Simulation summary

Task: estimate the PET-OMAD-S (machine-learned potential) result for ZrAgGa2 (space group P4/mmm).
Answer: unit cell volume 68.41 Å³ and number of atoms in the cell 4

Q: What does HSEsol give for tetragonal Cr$_2$ScGe$_2$ (space group #139)?
A: The unit cell volume is 167.8 Å³ and the number of formula units Z is 2.

Q: What does PET-MAD-S 1.6+D3(BJ) (machine-learned potential) give for zinc blende tin carbide?
A: The volume of the conventional unit cell (8 atoms) is 127.5 Å³.

Q: What does r2SCAN+rVV10 give for monoclinic PtPdCsSe$_3$ (space group #12)?
A: The volume of the conventional unit cell (24 atoms) is 664.8 Å³ and the volume per atom is 27.70 Å³.

Q: What does r²SCAN give for orthorhombic AlTi$_2$Ge$_3$ (space group #38)?
A: The unit-cell volume (Z = 2) is 189.8 Å³.

Task: estimate the sX-LDA result for cubic AuMoTa$_2$ (space group #225).
Answer: volume of the conventional unit cell (16 atoms) 266.3 Å³

Task: estimate the HSE06+D3 result for tetragonal SnHgAs$_2$ (space group #122).
Answer: conventional cell volume (Z = 4) 435.5 Å³

Q: What does SCAN+rVV10 give for tetragonal NiPd$_3$Si$_2$ (space group #115)?
A: The volume of the conventional unit cell is 85.30 Å³ and the number of atoms in the cell is 6.